Calculated properties

Crystal; Symmetry; System; Method; Remark; Result
zinc-blende BeTe; -; interstitial Te; r²SCAN with HSE06 band edges; -; 300 K emission peak width (FWHM) for capture of a CBM electron by the +1 charge state 0.22 eV
MgBeSn2P4; I-4; substitutional Sb on the Sn site, 2b position, fractional coordinates 0, 0, 0.5; r²SCAN with HSE06 band edges; -; emission FWHM at 300 K for hole capture in charge state 0 0.27 eV
bismuthinite (Bi2S3); Pnma; Bi on S's site, site 4c at 0.21 0.25 0.31; r²SCAN+rVV10 with HSE06 band edges; further charges may be stable; emission FWHM at 300 K for hole capture in charge state -1 0.31 eV
BiGaIr2S6; P21/m; antisite Ir on the Ga sublattice; r²SCAN with HSE06 band edges; further charges may be stable; emission FWHM at 300 K for hole capture in charge state -2 0.29 eV
Ca2Al2O5; Ima2; O-site vacancy, 8c site (0.01, 0.75, 0.24); r²SCAN with HSE06 band edges; further charges may be stable; emission FWHM at 300 K for hole capture in charge state +1 0.78 eV
cubic CeO2; -; substitutional F on the O site; DD-RSH-CAM; further charges may be stable; emission FWHM at 300 K for hole capture in charge state 0 0.66 eV
alpha-Si3N4; -; substitutional Be on the Si site, 6c site (0.09, 0.83, 0.29); HSE06; further charges may be stable; 300 K emission peak width (FWHM) for capture of a CBM electron by the -1 charge state 0.72 eV
sillenite Bi12GeO20; -; substitutional vanadium on the Ge site; r²SCAN with HSE06 band edges; further charges may be stable; emission FWHM at 300 K for hole capture in charge state 0 0.61 eV
BaAsSe3; P21/c; substitutional Sb on the Se site, 4e Wyckoff site, (x, y, z) = (0.36, 0.5, 0.27); r²SCAN+rVV10 with HSE06 band edges; further charges may be stable; emission FWHM at 300 K for hole capture in charge state -1 0.28 eV
chalcopyrite CuAlS2; -; substitutional Mg on the Cu site; r²SCAN with HSE06 band edges; -; emission FWHM at 300 K for hole capture in charge state -1 0.46 eV
β-ZnP2; P21/c; substitutional Si on the P site, 4e Wyckoff site, (x, y, z) = (0.08, 0.74, 0.89); HSE06; -; emission FWHM at 300 K for hole capture in charge state -1 0.23 eV
ScInS3; Cmc21; substitutional Zr on the Sc site; r²SCAN+rVV10 with HSE06 band edges; -; emission FWHM at 300 K for hole capture in charge state 0 0.28 eV
K2Na4Be2O5; P42/mnm; K-site vacancy; r²SCAN with HSE06 band edges; further charges may be stable; 300 K emission peak width (FWHM) for capture of a CBM electron by the 0 charge state 0.68 eV
CuInZrSe3; Cmcm; substitutional Nb on the Zr site; r²SCAN with HSE06 band edges; -; 300 K emission peak width (FWHM) for capture of a CBM electron by the +1 charge state 0.24 eV
Zn2WO4; C2/c; substitutional Dy on the Zn site; r²SCAN with HSE06 band edges; further charges may be stable; emission FWHM at 300 K for hole capture in charge state -3 0.45 eV
Sr4Ta2O9; P63/m; substitutional La on the Sr site, 2b position, fractional coordinates 0, 0, 0; r²SCAN with HSE06 band edges; further charges may be stable; emission FWHM at 300 K for hole capture in charge state 0 0.71 eV